r2SCAN+rVV10 predicts that BaCuPF in P4/nmm has a formation energy of -2.0 eV/atom.

r²SCAN gives NbGe in Cmcm a formation energy of -0.3 eV/atom.

HSE predicts that LiNiNbO4 in P4_122 has a formation energy of -2.3 eV/atom.

PET-MAD-S 1.6 (machine-learned potential) predicts that BeGeN2 in I-42d has a formation energy of -0.8 eV/atom.

MACE-MPA-0 (machine-learned potential) predicts that Ba2Pt4GeSb3 in P-4m2 has a formation energy of -0.8 eV/atom.

GGA-PBEsol gives PtRh2Zn in Cmmm a formation energy of -0.2 eV/atom.

r2SCAN+rVV10 predicts that Cs3Dy2US6 in C2/m has a formation energy of -2.0 eV/atom.

SevenNet-0 (machine-learned potential) predicts that BaSrLaTaO6 in Cm has a formation energy of -3.1 eV/atom.